Computed values

Compound	Space group	Functional	Longest center-to-vertex distance in the Hg coordination polyhedron [Å]
montroydite (HgO)	Pnma, No. 62	HSE06+D3	2.032